Computed values

Calculations on a fluorine dopant on a sulfur site in monoclinic Cu2HgSnSeS3 [Cm, No. 8] (site 2a: 0.89 0 0.77) with r2SCAN with HSE06 band edges (remark: further charges may be stable) yield an ε(+/−) − E_v of 0.57 eV and an E_c − ε(+/−) of 0.05 eV.
With HSE06, we obtain for a silicon-on-nitrogen antisite in alpha-Si3N4 (site 2a: 0 0 0.29) (remark: further charges may be stable) an ε(+/0) − E_v of 3.96 eV, an E_c − ε(+/0) of 2.17 eV, an ε(0/−) − E_v of 4.30 eV and an E_c − ε(0/−) of 1.84 eV.
With r2SCAN+rVV10 with HSE06 band edges, we obtain for an arsenic vacancy defect in monoclinic BiAsSe3 [P21/m, No. 11] (remark: By its imaginary polar vibration the perfect crystal would distort at 0 K, and these numbers are for the undistorted form) an ε(+/3−) − E_v of 0.24 eV and an E_c − ε(+/3−) of 0.50 eV.
Calculations on a niobium dopant on a tungsten site in scheelite-type SrWO4 with HSE06 (remark: further charges may be stable) yield an ε(+/−) − E_v of 1.50 eV and an E_c − ε(+/−) of 4.54 eV.
Calculations on interstitial niobium in tetragonal NbO(AsO4) [P4/n, No. 85] with HSE06 yield an ε(5+/+) − E_v of 2.61 eV and an E_c − ε(5+/+) of 2.22 eV.
With r2SCAN+rVV10 with HSE06 band edges, we obtain for a chlorine dopant on a sulfur site in monoclinic Sr4SeS3 [C2/m, No. 12] (Wyckoff position 2d (0, 0.5, 0.5)) an ε(+/0) − E_v of 3.22 eV and an E_c − ε(+/0) of 0.05 eV.
Calculations on a praseodymium dopant on a thorium site in monoclinic K2ThSeS2 [C2/m, No. 12] with r2SCAN+rVV10 with HSE06 band edges (remark: 4f levels left out) yield an ε(0/−) − E_v of 0.90 eV and an E_c − ε(0/−) of 2.76 eV.
Calculations on interstitial H in Si2Se3S [Cm] with DD-RSH-CAM yield an ε(+/−) − E_v of 2.30 eV and an E_c − ε(+/−) of 1.36 eV.